InGaAlSb3 (Cm) was studied in PET-OMAD-S (machine-learned potential), where its lowest zone-centre optic mode frequency (negative when imaginary) equals 43.35 cm^-1, its linear CTE α_avg (300 K) equals 4.923 ×10⁻⁶ K⁻¹, its Grüneisen γ(300 K) equals 0.529, its heat capacity at constant pressure (300 K) equals 142.08 J/(mol K) and its third-law entropy at 298.15 K equals 237.06 J/(mol K).
BaAg2Se2 (I4/mmm) was studied in DFT-PBEsol, where its lowest zone-centre optic mode frequency (negative when imaginary) equals 54.17 cm^-1, its linear CTE α_avg (300 K) equals 23.31 ×10⁻⁶ K⁻¹, its basal-plane linear expansion coefficient α⊥ at 300 K equals 28.17 ×10⁻⁶ K⁻¹, its linear expansion coefficient α∥c at 300 K equals 13.59 ×10⁻⁶ K⁻¹, its Grüneisen γ(300 K) equals 2.345 and its heat capacity at constant pressure (300 K) equals 128.30 J/(mol K).
TiRuTe (F-43m) was studied in DFT-PBEsol, where its lowest zone-centre optic mode frequency (negative when imaginary) equals 210.6 cm^-1, its linear CTE α_avg (300 K) equals 7.183 ×10⁻⁶ K⁻¹, its Grüneisen γ(300 K) equals 1.720, its heat capacity at constant pressure (300 K) equals 70.08 J/(mol K) and its third-law entropy at 298.15 K equals 88.83 J/(mol K).
AlB3P2Sb2 (Cmm2) was studied in DFT-r2SCAN, where its lowest zone-centre optic mode frequency (negative when imaginary) equals 110.5 cm^-1, its heat capacity at constant pressure (300 K) equals 152.40 J/(mol K) and its third-law entropy at 298.15 K equals 147.76 J/(mol K).